DFT results

At the r²SCAN level, Pd2GeSb [P21/m] shows a conventional cell volume of 148.2 Å³ and a number of atoms in the cell of 8.
At the GGA-PBE level, Y2B3C2 [Cmmm] shows a volume of the unit cell of 169.5 Å³ and a number of atoms in the cell of 14.
According to r²SCAN+rVV10, LaSnSbO6 [Pna21] has a unit cell volume (36 atoms) of 473.0 Å³.
At the r²SCAN level, Y8GaP3Se4 [R-3m] shows a unit cell volume (hexagonal axes) of 1148 Å³ and a number of formula units Z of 3.
At the r²SCAN level, ScGaAl2N4 [P4/mmm] shows a unit cell volume of 75.56 Å³, a number of atoms in the cell of 8 and a volume per atom of 9.444 Å³.
According to r²SCAN+D3(BJ), ZnB2C8N8 [P-3m1] has a unit cell volume of 283.1 Å³, a number of formula units Z of 1 and a volume per atom of 14.90 Å³.
According to r²SCAN, CaSnS2 [P4/mmm] has a cell volume V (Z = 1) of 95.66 Å³ and a volume per atom of 23.91 Å³.
According to HSE06+D3(BJ), 1T-NbS2 [P-3m1] has a volume of the unit cell of 53.24 Å³, a number of formula units Z of 1 and a volume per atom of 17.75 Å³.
At the r²SCAN+rVV10 level, PbCl2 [Fm-3m] shows a unit cell volume (Z = 4) of 337.2 Å³.
According to r²SCAN+U, Rb3Cu2InF9 [C2/m] has a unit-cell volume (Z = 2) of 453.0 Å³.
According to vdW-DF2, Ba3GeN [Pm-3m] has a unit cell volume of 175.4 Å³, a number of formula units Z of 1 and a volume per atom of 35.08 Å³.
At the HSE level, Ba2Cu2Cd2Te5 [C2/m] shows a cell volume of 702.8 Å³ and a number of atoms in the cell of 22.
At the HSE level, Ba4TiP4 [P-43n] shows a unit-cell volume of 2298 Å³ and a number of formula units Z of 8.
According to GGA-PBEsol, BaCu [Pnma] has a unit cell volume of 244.0 Å³ and a number of formula units Z of 4.
According to GGA-PBE, Ti3CoB8 [P6/mmm] has a unit-cell volume of 98.76 Å³ and a number of formula units Z of 1.
According to PET-OMat-S (machine-learned potential), Ni3In [I4/mmm] has a conventional cell volume of 103.8 Å³ and a number of atoms in the cell of 8.